Simulation summary

r2SCAN gives Eu2Zn2As3 (#12) a reflectivity at 450 nm of 39 %, a reflectivity at 550 nm of 35 %, a reflectivity at 633 nm of 34 % and a reflectivity at 650 nm of 34 %.